DFT results

Formula, Space group, Functional, Result
Ti2MoPt, P4/mmm, r2SCAN meta-GGA, ⟨q_Bader⟩(Ti) 1.34 e; ⟨q_Bader⟩(Mo) -0.71 e; ⟨q_Bader⟩(Pt) -1.97 e
Ba2MgAl3Ge4, P-4m2, r2SCAN meta-GGA, ⟨q_Bader⟩(Ba) 1.22 e; ⟨q_Bader⟩(Mg) 1.49 e; ⟨q_Bader⟩(Al) 1.22 e; ⟨q_Bader⟩(Ge) -1.90 e
InRhO₃ perovskite, -, r2SCAN meta-GGA, ⟨q_Bader⟩(In) 1.97 e; ⟨q_Bader⟩(Rh) 1.36 e; ⟨q_Bader⟩(O) -1.11 e
orthorhombic CrGeTe₄, Imma, r²SCAN+rVV10, ⟨q_Bader⟩(Cr) 0.95 e; ⟨q_Bader⟩(Ge) 0.42 e; ⟨q_Bader⟩(Te) -0.34 e
orthorhombic Sc₄ZnGaO, Cmcm, r2SCAN meta-GGA, ⟨q_Bader⟩(Sc) 1.46 e; ⟨q_Bader⟩(Zn) -2.10 e; ⟨q_Bader⟩(Ga) -2.22 e; ⟨q_Bader⟩(O) -1.54 e
rhombohedral RhCu₆, R-3m, r2SCAN meta-GGA, ⟨q_Bader⟩(Rh) -0.38 e; ⟨q_Bader⟩(Cu) 0.06 e
BaSrMgAsP, Cmc21, r²SCAN+rVV10, ⟨q_Bader⟩(Ba) 1.25 e; ⟨q_Bader⟩(Sr) 1.43 e; ⟨q_Bader⟩(Mg) 1.55 e; ⟨q_Bader⟩(As) -2.05 e; ⟨q_Bader⟩(P) -2.19 e
BaCaTa2O7, Immm, r2SCAN meta-GGA, ⟨q_Bader⟩(Ba) 1.64 e; ⟨q_Bader⟩(Ca) 1.63 e; ⟨q_Bader⟩(Ta) 3.02 e; ⟨q_Bader⟩(O) -1.33 e
triclinic Al₂Si₄O₁₀(O₂), P-1, r²SCAN+rVV10, ⟨q_Bader⟩(Al) 2.61 e; ⟨q_Bader⟩(Si) 3.35 e; ⟨q_Bader⟩(O) -1.55 e
Hf3Co2Ir, Cmmm, r2SCAN meta-GGA, ⟨q_Bader⟩(Hf) 1.51 e; ⟨q_Bader⟩(Co) -1.17 e; ⟨q_Bader⟩(Ir) -2.18 e
Cs2IrAgH6, P-3m1, r2SCAN meta-GGA, ⟨q_Bader⟩(Cs) 0.81 e; ⟨q_Bader⟩(Ir) 0.11 e; ⟨q_Bader⟩(Ag) 0.22 e; ⟨q_Bader⟩(H) -0.33 e
Eu4P2I3, P-3m1, r²SCAN+rVV10, ⟨q_Bader⟩(Eu) 1.48 e; ⟨q_Bader⟩(P) -1.85 e; ⟨q_Bader⟩(I) -0.73 e
tetragonal La₂Ir₃PdGe₄, P-4m2, r2SCAN meta-GGA, ⟨q_Bader⟩(La) 1.63 e; ⟨q_Bader⟩(Ir) -1.19 e; ⟨q_Bader⟩(Pd) -0.48 e; ⟨q_Bader⟩(Ge) 0.20 e
orthorhombic Ti₃NiIr₂In₂Al, Amm2, r2SCAN meta-GGA, ⟨q_Bader⟩(Ti) 1.45 e; ⟨q_Bader⟩(Ni) -1.61 e; ⟨q_Bader⟩(Ir) -2.22 e; ⟨q_Bader⟩(In) -0.01 e; ⟨q_Bader⟩(Al) 1.71 e
hexagonal Hf₂PtP₂, P6₃/mmc, r2SCAN meta-GGA, ⟨q_Bader⟩(Hf) 1.80 e; ⟨q_Bader⟩(Pt) -1.19 e; ⟨q_Bader⟩(P) -1.20 e
trigonal NiRhSn₂, P-3m1, r2SCAN meta-GGA, ⟨q_Bader⟩(Ni) -0.37 e; ⟨q_Bader⟩(Rh) -0.76 e; ⟨q_Bader⟩(Sn) 0.56 e
rhombohedral Hf₂AsN, R3m, r2SCAN meta-GGA, ⟨q_Bader⟩(Hf) 1.72 e; ⟨q_Bader⟩(As) -1.47 e; ⟨q_Bader⟩(N) -1.98 e
RhPd2Cu5, I4/mmm, r2SCAN meta-GGA, ⟨q_Bader⟩(Rh) -0.31 e; ⟨q_Bader⟩(Pd) -0.28 e; ⟨q_Bader⟩(Cu) 0.17 e
rhombohedral YbIn₂P₂, R-3m, r2SCAN meta-GGA, ⟨q_Bader⟩(Yb) 1.47 e; ⟨q_Bader⟩(In) 0.65 e; ⟨q_Bader⟩(P) -1.39 e
monoclinic AlNSeBr₃, P2₁/c, r²SCAN+rVV10, ⟨q_Bader⟩(Al) 2.40 e; ⟨q_Bader⟩(N) -1.36 e; ⟨q_Bader⟩(Se) 1.19 e; ⟨q_Bader⟩(Br) -0.74 e
orthorhombic LaMg₃Pt₂, Immm, r2SCAN meta-GGA, ⟨q_Bader⟩(La) 1.45 e; ⟨q_Bader⟩(Mg) 1.44 e; ⟨q_Bader⟩(Pt) -2.88 e
cubic ScTe, Fm-3m, r²SCAN+rVV10, ⟨q_Bader⟩(Sc) 1.51 e; ⟨q_Bader⟩(Te) -1.51 e
cubic RuIrZnGe, F-43m, r2SCAN meta-GGA, ⟨q_Bader⟩(Ru) -0.28 e; ⟨q_Bader⟩(Ir) -0.87 e; ⟨q_Bader⟩(Zn) 0.59 e; ⟨q_Bader⟩(Ge) 0.56 e
LaGaSi, Pmma, r2SCAN meta-GGA, ⟨q_Bader⟩(La) 1.40 e; ⟨q_Bader⟩(Ga) -0.61 e; ⟨q_Bader⟩(Si) -0.79 e